DFT results

crystal & space group & functional & remark & result \\
\hline
Nb$_5$O$_{12}$ & #5 & DFT (PBE) & - & unit cell volume 576.3 Å³; number of formula units Z 2; volume per atom 16.95 Å³ \\
Al$_2$La & #191 & DFT (PBEsol) & - & volume of the unit cell 70.47 Å³; number of atoms in the cell 3; volume per atom 23.49 Å³ \\
GaAl5As6 & Pmm2 & DFT (PBEsol) & - & unit-cell volume (Z = 1) 274.7 Å³ \\
Ta3NbN4O4 & Cm & DFT (PBEsol) & - & cell volume V (24 atoms) 322.1 Å³ \\
Cu$_2$SiO$_4$ & #122 & DFT (r2SCAN) & - & volume of the conventional unit cell (Z = 4) 314.8 Å³; volume per atom 11.24 Å³ \\
ZrNS & #164 & r2SCAN+rVV10 & - & volume of the unit cell 94.68 Å³; number of formula units Z 2; volume per atom 15.78 Å³ \\
CaAg4Cd2Sn & R-3m & PET-OMAD-S (machine-learned potential) & - & cell volume (hexagonal axes) 482.1 Å³; number of atoms in the cell 24 \\
Ag2VO3(OH) & P21 & optB88-vdW & - & cell volume V 218.7 Å³; number of formula units Z 2 \\
Nb$_5$TaZrHfS$_{12}$ & #1 & hybrid DFT (HSE06) & - & unit-cell volume 423.6 Å³; number of atoms in the cell 20 \\
AlIn$_5$Sb$_6$ & #115 & DFT (r2SCAN) & - & unit cell volume 409.8 Å³; number of atoms in the cell 12 \\
GaAgTe$_2$ & #156 & DFT (PBEsol) & - & cell volume V 121.3 Å³; number of atoms in the cell 4; volume per atom 30.33 Å³ \\
Rh$_2$FeGe & #225 & DFT (r2SCAN) & - & unit cell volume (16 atoms) 216.0 Å³; volume per atom 13.50 Å³ \\
In8TeSeS6 & Cm & PET-OMat-S (machine-learned potential) & - & volume of the conventional unit cell 903.1 Å³; number of formula units Z 2; volume per atom 28.22 Å³ \\
Zn$_6$RhBa$_2$ & #164 & DFT (r2SCAN) & - & unit cell volume (Z = 1) 210.2 Å³; volume per atom 23.35 Å³ \\
Rb$_2$TeO$_2$F$_4$ & #87 & DFT (PBEsol) & doubtful: two programs disagree under PBEsol & unit-cell volume 345.3 Å³; number of formula units Z 2; volume per atom 19.18 Å³ \\
wurtzite CdSe & - & DFT (PBEsol) & - & conventional cell volume (Z = 2) 112.1 Å³ \\
CuRh$_4$Ni & #123 & DFT (r2SCAN) & - & unit-cell volume 78.00 Å³; number of formula units Z 1 \\
WZnO$_4$ & #12 & r2SCANh & - & volume of the unit cell (Z = 4) 305.5 Å³ \\
phenacite-type Ge$_3$N$_4$ & - & SevenNet-l3i5+D3(BJ) (machine-learned potential) & - & unit cell volume (Z = 2) 174.6 Å³; volume per atom 12.47 Å³ \\
cubic perovskite NbBaO$_3$ & - & DFT (r2SCAN) & - & unit cell volume 68.95 Å³; number of atoms in the cell 5 \\
C8H8I4 & P21/c & r2SCAN+D3(BJ) & - & cell volume 612.4 Å³; number of formula units Z 2 \\
Sc$_3$Ge$_7$ & #65 & DFT (r2SCAN) & - & unit cell volume 362.4 Å³; number of formula units Z 2; volume per atom 18.12 Å³ \\
Al$_2$RhLi & #63 & DFT (r2SCAN) & - & conventional cell volume (Z = 4) 216.2 Å³ \\
GaPd$_2$ & #62 & revTPSS & - & unit cell volume 171.5 Å³; number of formula units Z 4 \\
Co$_2$B$_6$O$_{12}$ClF$_2$N & #146 & r2SCAN+U+rVV10 & - & cell volume (hexagonal axes) 742.3 Å³; number of formula units Z 3; volume per atom 10.31 Å³ \\
LuGe$_3$ & #63 & DFT (PBEsol) & - & unit cell volume 304.7 Å³; number of formula units Z 4 \\
MoLi$_3$Cl$_6$ & #8 & DFT (r2SCAN) & - & volume of the conventional unit cell 821.2 Å³; number of atoms in the cell 40; volume per atom 20.53 Å³ \\
ordered Hf$_{0.75}$Zr$_{0.25}$O$_2$ & #121 & DFT (PBEsol) & - & unit cell volume (24 atoms) 260.8 Å³; volume per atom 10.87 Å³ \\
As2GaN3 & Pm & DFT (PBEsol) & - & unit cell volume (Z = 2) 161.6 Å³; volume per atom 13.46 Å³ \\
GeBi$_2$Te$_4$ & #119 & DFT (PBEsol) & - & cell volume V 451.4 Å³; number of formula units Z 2; volume per atom 32.24 Å³ \\
V$_5$Sb & #65 & DFT (r2SCAN) & - & conventional cell volume 174.0 Å³; number of formula units Z 2 \\
Nb3Ag & Cmmm & DFT (PBE) & - & cell volume 143.1 Å³; number of atoms in the cell 8; volume per atom 17.89 Å³ \\